r²SCAN run on monoclinic BaGaNbO₅ in C2/c finished: energy above hull = 33 meV/atom, cohesive energy = 6.00 eV/atom, density = 5.45 g/cm³
r²SCAN run on tetragonal Zr₂Ni₂Zn in P4/mbm finished: states at the Fermi level = 0.77 per eV per atom
r²SCAN run on SrSnCl6 in Fm-3m finished: lowest optical phonon at the zone centre (negative if imaginary) = -46.00 cm⁻¹
r²SCAN run on orthorhombic Ca₂Au₃Sb in Fmmm finished: calculated band gap = 0.00 eV
r²SCAN with HSE06 band edges run on monoclinic Ag₂SeO₃ in P2₁/c, fluorine incorporated on the oxygen sublattice, Wyckoff 4e, x = 0.31, y = 0.22, z = 0.81 finished: zero phonon line (hole capture at charge 0) = 2.10 eV, relaxation energy (hole capture at charge 0) = 1.26 eV, mean phonon energy (hole capture at charge 0) = 17 meV, lower bound on the Huang Rhys factor (hole capture at charge 0) = 74.9, classical barrier to nonradiative capture (hole capture at charge 0) = 0.14 eV, emission peak if radiative (hole capture at charge 0) = 0.84 eV
r²SCAN run on orthorhombic YNi₃Zn₂ in Cmmm finished: interband ε2 (3 eV) = 9.4, interband ε2 (5 eV) = 5.2
r²SCAN run on Ca3AlN3 in Cmce, at 600 K finished: cubic forces at classical thermal displacements percent of harmonic = 21, four phonon percent of heat carrying phonons scattering = 14, tunnelling percent of conductivity = 36
r²SCAN run on IrPt6Zn in C2/m finished: elastic constant (C44) = 96.3 GPa, elastic constant (C55) = 61.5 GPa, elastic constant (C66) = 97.1 GPa, elastic constant (C15) = -8.6 GPa, elastic constant (C25) = -1.5 GPa, elastic constant (C35) = 19.2 GPa
r²SCAN with HSE06 band edges run on Sc₃Si/a-Al₂O₃ interface (remark: a learned potential made the glass; doubtful) finished: hole barrier = 4.923 eV
r²SCAN run on tetragonal YCo₂Ge₂(101) surface in I4/mmm, Co-terminated, with Ge beneath finished: work function = 4.62 eV
r²SCAN + spin-orbit coupling run on monoclinic Ag₃P₁₁ in Cm (remark: The undoped crystal's own electrons and holes change the coefficient by 10 μV/K or more up to 10¹⁸ per cm³ at 900 K, and the second set's often at heavier doping and lower temperature too. Those values hang on the gap, and on giving electrons and holes the same relaxation time. r2SCAN usually makes a gap too narrow. HSE06 gives these bands a gap of 1.44 eV) finished: undoped conductivity over relaxation time (600 K) = 0.00056 ×10¹⁸ per Ω m s, undoped conductivity over relaxation time (900 K) = 0.021 ×10¹⁸ per Ω m s
PBEsol run on Ga4PAsSb2 in R3m, at 3 GPa finished: density of states within about 0.2 eV of the Fermi level = 0.031 states/eV per atom